Simulation summary

compound & symmetry & method & result \\
\hline
HgUO4 & R-3m & r2SCAN & unit-cell volume (hexagonal axes, 18 atoms) 235.1 Å³ \\
KSO$_4$ & P$\bar{1}$ & r2SCAN & cell volume V (12 atoms) 181.5 Å³ \\
SrTl$_2$Se$_2$O$_8$ & R$\bar{3}$m & HISS+SOC & unit cell volume (hexagonal axes, Z = 3) 651.7 Å³; volume per atom 16.71 Å³ \\
W2N & I41/amd & PET-MAD-S 1.6 (machine-learned potential) & unit-cell volume (12 atoms) 144.8 Å³ \\